At the rVV10 level, GeScSbS4 (R3m, No. 160) shows a volume of the unit cell (hexagonal axes) of 483.4 Å³ and a number of atoms in the cell of 21.

At the PBEsol level, Na2CuBe3P3 (P63mc) shows a cell volume V (18 atoms) of 281.7 Å³.